compound  case  expt.  theory  computed E_gap [eV]
ZB InP  (110)-oriented surface, 14.5 Å slab  bulk InP (zinc-blende, F-43m): band gap 1.29 eV  DFT (PBEsol)  1.00